Computed values

Calculations on Pb4H6Cl10Si4 (P-1, no. 2) with r2SCAN+D3(BJ) yield a volume of the unit cell of 615.5 Å³, a number of atoms in the cell of 24 and a volume per atom of 25.64 Å³.
With HSE12, we obtain for B2 CoGa a volume of the unit cell of 22.67 Å³, a number of formula units Z of 1 and a volume per atom of 11.34 Å³.
Calculations on aluminium sulfide (Cc, no. 9) with PET-OMat-S (machine-learned potential) yield a volume of the unit cell (20 atoms) of 449.9 Å³ and a volume per atom of 22.50 Å³.
Calculations on Si4As7N (R3, no. 146) with r2SCAN+rVV10 yield a volume of the unit cell (hexagonal axes) of 605.2 Å³ and a number of formula units Z of 3.
With PBEsol, we obtain for niobium monosulfide (I41md, no. 109) a volume of the unit cell of 121.0 Å³, a number of atoms in the cell of 8 and a volume per atom of 15.13 Å³.
With r2SCAN, we obtain for Co5Cu7 (Cmmm, no. 65) a volume of the unit cell of 270.6 Å³ and a number of atoms in the cell of 24.
Calculations on TaZr2MoP4 (Pmm2, no. 25) with PET-OMat-S (machine-learned potential) yield a volume of the unit cell of 135.1 Å³, a number of formula units Z of 1 and a volume per atom of 16.89 Å³.
With MACE-MPA-0 (machine-learned potential), we obtain for hcp palladium a volume of the unit cell (2 atoms) of 31.23 Å³.
With SevenNet-0 (machine-learned potential), we obtain for epsilon-titanium hydride (I4/mmm, no. 139) (remark: doubtful: it relaxed to a cell whose proportions differ from the given one's by over 8%) a volume of the unit cell of 43.27 Å³, a number of atoms in the cell of 6 and a volume per atom of 7.212 Å³.
With r2SCAN, we obtain for BVC2 (P3m1, no. 156) a volume of the unit cell (Z = 2) of 72.46 Å³.
Calculations on BaTaNO2 (P4mm) with WC yield a volume of the unit cell (Z = 1) of 70.02 Å³ and a volume per atom of 14.00 Å³.
With PBEsol, we obtain for MgNi2Al (P4/mmm, no. 123) a volume of the unit cell (4 atoms) of 50.82 Å³.
With HSE06, we obtain for TiCu5 (F-43m) a volume of the unit cell of 308.5 Å³, a number of formula units Z of 4 and a volume per atom of 12.86 Å³.
With r2SCAN, we obtain for HfZrRuPtSnTe (Pmm2, no. 25) a volume of the unit cell of 127.4 Å³, a number of formula units Z of 1 and a volume per atom of 21.23 Å³.
With r2SCAN, we obtain for TiV2C (Cmcm, no. 63) a volume of the unit cell (Z = 4) of 183.2 Å³.
Calculations on Al6GeTcSi16O42(O2)3 (P1, no. 1) with r2SCAN+rVV10 yield a volume of the unit cell of 863.3 Å³ and a number of atoms in the cell of 72.
Calculations on rock-salt tin monoselenide (Fm-3m, no. 225) with SevenNet-l3i5 (machine-learned potential) yield a volume of the unit cell of 222.7 Å³ and a number of atoms in the cell of 8.
Calculations on In2Al3As3Sb2 (Imm2, no. 44) with PBEsol yield a volume of the unit cell (20 atoms) of 546.7 Å³ and a volume per atom of 27.33 Å³.
Calculations on RbKSe (Pnma, no. 62) with r2SCAN+rVV10 yield a volume of the unit cell of 421.7 Å³ and a number of formula units Z of 4.
With r2SCAN+rVV10, we obtain for La3PN5 (P-1, no. 2) a volume of the unit cell (18 atoms) of 268.2 Å³.
With HSE06, we obtain for La2FeIr4Si3 (P-4m2) (remark: not the ground state) a volume of the unit cell (Z = 1) of 175.3 Å³ and a volume per atom of 17.53 Å³.
With r2SCAN+rVV10, we obtain for RbCaBrCl2 (P4/mmm, no. 123) a volume of the unit cell of 160.3 Å³ and a number of atoms in the cell of 5.
Calculations on ZrHg (P4/mmm) with r2SCAN yield a volume of the unit cell (2 atoms) of 42.70 Å³.
Calculations on MnZn2 (P4/mmm) with TM (remark: not the ground state) yield a volume of the unit cell of 48.82 Å³ and a number of atoms in the cell of 3.
Calculations on BaRuIrAs2 (I-4m2, no. 119) with PET-MAD-S 1.6 (machine-learned potential) yield a volume of the unit cell (Z = 2) of 215.1 Å³ and a volume per atom of 21.51 Å³.
Calculations on SrV2TeO8 (C2/m, no. 12) with r2SCAN yield a volume of the unit cell (Z = 2) of 375.4 Å³ and a volume per atom of 15.64 Å³.
Calculations on NaCa2SmS4 (Cmmm) with r2SCAN yield a volume of the unit cell of 373.4 Å³, a number of atoms in the cell of 16 and a volume per atom of 23.34 Å³.
Calculations on Zr5Ir3 (P63/mcm) with r2SCAN yield a volume of the unit cell of 309.0 Å³ and a number of atoms in the cell of 16.
Calculations on CaCu4Si3 (P4/mmm) with r2SCAN yield a volume of the unit cell of 121.0 Å³ and a number of atoms in the cell of 8.
Calculations on AgTlInAlF6 (F-43m, no. 216) with PBEsol yield a volume of the unit cell (40 atoms) of 606.4 Å³.
With CHGNet 0.3.0 (machine-learned potential), we obtain for awaruite (FeNi3) a volume of the unit cell of 43.70 Å³ and a number of formula units Z of 1.
With PBE, we obtain for EuW2B6 (Immm, no. 71) a volume of the unit cell (18 atoms) of 190.4 Å³.